compound	symmetry	case	method	remark	result
KPtH2Cl8	P-1	-	r2SCAN+rVV10	-	calculated direct band gap 0.67 eV; calculated fundamental gap including spin–orbit effects 0.58 eV
CoZn	P4/nmm	-	DFT (r2SCAN)	-	net spin moment 0.88 μ_B/atom
Ni2Rh5Pt2	C2/m, no. 12	-	DFT (r2SCAN)	-	resistivity × MFP, worst axis 9.60 ×10⁻¹⁶ Ω m²; degree of spin polarization of the current -24 %
C9H10HoN3O9	P-1, no. 2	-	r2SCAN+rVV10	-	conduction-band effective mass 18° off the ac-plane normal 4.8 m_0; effective mass of electrons at an angle of 15° to the crystallographic c axis 14 m_0; electron effective mass me* at 18° from a 21 m_0
TiNb4Tc5	P4/mmm, no. 123	-	DFT (r2SCAN)	-	principal EFG component Vzz at the Ti site -0.31 ×10²¹ V/m²; η of the EFG at Ti 0.00; Ti quadrupolar coupling magnitude 1.86 MHz; position of the highest-frequency peak in the titanium NQR spectrum 0.399 MHz
SrNi2O4	P21/m	at 600 K	r2SCAN+U	-	a-axis lattice thermal conductivity of a single 100 nm grain 3.7 W m⁻¹ K⁻¹; κL along b in a single 100 nm grain 1.6 W m⁻¹ K⁻¹; intragrain lattice thermal conductivity along c for a grain size of 100 nm 2.4 W m⁻¹ K⁻¹
Ba3Zn2Si2	C2/m, no. 12	-	DFT (r2SCAN)	-	bulk modulus K 28 GPa
SrPdIrO6	P-31c	-	r2SCAN shifted to the HSE06 gap	-	RI at 589 nm (polarization ⊥ c) 3.28; refractive index along the c axis at 589 nm 2.62
P21/c SrNb2O6(010) on I-42d CuAlSe2(110)	-	-	r2SCAN+rVV10 with HSE06 band edges	-	valence band offset ΔEv (positive if lower in CuAlSe2) -2.86 eV; conduction band offset ΔEc (positive if lower in CuAlSe2) -0.66 eV
Ta3S4	P63/m, no. 176	-	DFT (r2SCAN)	-	volume 19.2 A^3/atom
C4H10Sb	P-1, no. 2	-	r2SCAN+rVV10 shifted to the HSE06 gap	-	calculated blueshift of the absorption onset from the bandgap 0.00 eV; optical absorption edge at 10 μm⁻¹ (direct transitions only) 1.90 eV; maximum theoretical PV efficiency for a 0.5-micrometer-thick absorber (direct absorption only) 25.4 %
Cs2HgH2Br6	C2/m, no. 12	-	r2SCAN+rVV10	-	avg. Bader charge (Cs) 0.87 e; avg. Bader charge (Hg) 0.73 e; avg. Bader charge (H) 0.21 e; avg. Bader charge (Br) -0.48 e
CsClF6	R-3, no. 148	(11-20) face, 11.8 Å film	DFT (r2SCAN)	-	calculated energy band gap 3.48 eV
PdCoSn6	R-3, no. 148	-	DFT (r2SCAN)	-	mass density 7.687 g cm⁻³; average nearest-neighbor distance ⟨dNN⟩ 2.521 Å; a-axis length 6.104 Å; c 17.63 Å; average Co-site bond length (6 nearest neighbors) 2.497 Å
LaMnInS3	Pnma	-	DFT (r2SCAN)	-	mean La Bader volume 21.2 Å^3; mean Mn Bader volume 12.9 Å^3; mean In Bader volume 27.8 Å^3; mean S Bader volume 28.6 Å^3
La4Pd5Pt2	P2/m, no. 10	-	DFT (r2SCAN)	-	5d-projected electron count per La site in the occupied bands 2.0; centre of gravity of the occupied La 5d states with respect to the Fermi energy -2.79 eV; 4f-projected electron count per La site in the occupied bands 0.2; centre of gravity of the occupied La 4f states with respect to the Fermi energy -2.48 eV; 4d-projected electron count per Pd site in the occupied bands 9.3; centre of gravity of the occupied Pd 4d states with respect to the Fermi energy -3.00 eV
ZnSiAsP	Cc, no. 9	-	DFT (r2SCAN)	-	Fröhlich polaron constant α of conduction electrons 0.157; e⁻ polaron binding energy 6.9 meV; effective mass of the electron polaron 0.37 m_0; αh 0.143; hole polaron binding energy 6.2 meV
BaGeSiS4	P21/m, no. 11	at 300 K	r2SCAN+rVV10	-	median mean free path of heat carriers 33 nm; median group speed of heat-conducting phonon modes 2.2 km/s; median lifetime of heat-carrying phonons 12 ps
HfNiPtGa	F-43m	-	DFT (r2SCAN)	-	Hf 5d partial density of states at the Fermi level per eV per Hf atom 0.64; Ni 3d partial density of states at the Fermi level per eV per Ni atom 0.79; Pt 5d partial density of states at the Fermi level per eV per Pt atom 0.31; Ga 4s partial density of states at the Fermi level per eV per Ga atom 0.037; Ga 4p partial density of states at the Fermi level per eV per Ga atom 0.33
Ag3VSe3S	R3m, no. 160	-	r2SCAN and r2SCAN+rVV10	signs depend on the cell's orientation	ionic contribution to the clamped EO tensor element r13 0.28 pm/V; ionic contribution to the clamped EO tensor element r33 -0.18 pm/V; ionic contribution to the clamped EO tensor element r51 -0.08 pm/V; ionic contribution to the clamped EO tensor element r22 0.10 pm/V
Sc2FeAlC	P4/mmm, no. 123	-	DFT (r2SCAN)	-	net spin moment 0.00 μ_B/atom
NaAg2PuBr6	R-3, no. 148	-	r2SCAN+rVV10	-	site-projected magnetic moment of Pu 4.81 Bohr magnetons
Ba5Sr4	I4/mmm, no. 139	neutral interstitial Sr (Sr_i), 27-atom cell, Ba-rich	PET-MAD-S 1.6 (machine-learned potential)	-	formation enthalpy 1.98 eV
Ti3Mn3N	Fd-3m	-	DFT (r2SCAN)	-	mass density 5.93 g cm⁻³; cohesive energy per atom 4.74 eV atom⁻¹; total density of states (TDOS) at EF 0.79 per eV per atom